Computed values

KBaBiCl6 (P-31c)
functional: HSE06 hybrid DFT
calculated min. direct gap: 5.14 eV

Cs2PdI6 (I4/mmm, No. 139), no spin
functional: r2SCAN+rVV10
calculated min. direct gap: 0.78 eV

Cs2Po (Fm-3m, No. 225)
functional: HSE06 hybrid DFT
calculated min. direct gap: 2.62 eV

Ba4Lu2Ti2O11 (R-3m)
functional: HSE06 hybrid DFT
calculated min. direct gap: 5.48 eV
ρ_calc: 6.27 g cm⁻³